r²SCAN+U gives trirutile-type MnSb$_2$O$_6$ a volume of the conventional unit cell (Z = 2) of 211.0 Å³.

LDA predicts that Ga$_2$AlAs$_3$ (#156) has a volume of the conventional unit cell of 133.5 Å³, a number of atoms in the cell of 6 and a volume per atom of 22.24 Å³.

PBE gives InGa (#39) a volume of the conventional unit cell of 405.2 Å³, a number of formula units Z of 8 and a volume per atom of 25.32 Å³.

r²SCAN+rVV10 predicts that Zr$_4$TiTe$_4$ (#87) has a volume of the conventional unit cell of 440.1 Å³ and a number of formula units Z of 2.

PET-OMAD-S (machine-learned potential) predicts that 33R-SiC (R3m) has a volume of the conventional unit cell (hexagonal axes) of 683.1 Å³ and a number of atoms in the cell of 66.

r2SCAN predicts that Pb3MgO4 (P63/m) has a volume of the conventional unit cell (Z = 2) of 342.6 Å³.

PBEsol gives Li17Nb3Rh2Te8 (P4/nmm) a volume of the conventional unit cell (Z = 2) of 1248 Å³.

PET-MAD-S 1.6 (machine-learned potential) gives Sr2N (R-3m) a volume of the conventional unit cell (hexagonal axes, 9 atoms) of 263.4 Å³.

r2SCAN predicts that TiAl$_2$ (#10) has a volume of the conventional unit cell of 96.23 Å³ and a number of formula units Z of 2.

r2SCAN gives Co$_3$Ga$_2$Al (#123) a volume of the conventional unit cell of 68.45 Å³ and a number of atoms in the cell of 6.

r2SCAN predicts that Sc$_2$SiS (#166) has a volume of the conventional unit cell (hexagonal axes) of 230.4 Å³, a number of formula units Z of 3 and a volume per atom of 19.20 Å³.

r2SCAN gives CaAuIn2 (Cmcm) a volume of the conventional unit cell (16 atoms) of 378.2 Å³.

r2SCAN gives MgBeSe$_2$ (#122) a volume of the conventional unit cell of 341.3 Å³ and a number of atoms in the cell of 16.

r²SCAN+rVV10 predicts that YSI (#59) has a volume of the conventional unit cell (Z = 2) of 204.2 Å³.

PET-MAD-S 1.6 (machine-learned potential) gives In$_3$BP$_4$ (#215) a volume of the conventional unit cell (Z = 1) of 171.1 Å³ and a volume per atom of 21.39 Å³.

MACE-MPA-0+D3(BJ) (machine-learned potential) predicts that SrCa5Ga4P8 (C2) has a volume of the conventional unit cell of 795.8 Å³ and a number of formula units Z of 2.

r2SCAN predicts that LiHSe (#40) has a volume of the conventional unit cell of 220.0 Å³, a number of formula units Z of 4 and a volume per atom of 18.33 Å³.

BEEF-vdW predicts that SrMn$_2$Al$_9$ (#191) has a volume of the conventional unit cell of 219.1 Å³ and a number of atoms in the cell of 12.

r2SCAN gives AgHS (#40) a volume of the conventional unit cell (12 atoms) of 214.0 Å³ and a volume per atom of 17.83 Å³.

r2SCAN gives ErRh3Zn2 (P-3m1) a volume of the conventional unit cell of 90.24 Å³, a number of formula units Z of 1 and a volume per atom of 15.04 Å³.

GFN1-xTB (tight binding) gives In$_3$GaN$_4$ (#156) a volume of the conventional unit cell (8 atoms) of 129.1 Å³.

r2SCAN gives Y$_2$PtGe$_3$ (#69) a volume of the conventional unit cell (Z = 8) of 993.1 Å³ and a volume per atom of 20.69 Å³.

r²SCAN+SOC gives TiPdZn$_2$ (#216) a volume of the conventional unit cell (16 atoms) of 231.8 Å³ and a volume per atom of 14.49 Å³.

r²SCAN+rVV10 predicts that Mg$_2$PCl (#122) has a volume of the conventional unit cell (16 atoms) of 394.2 Å³.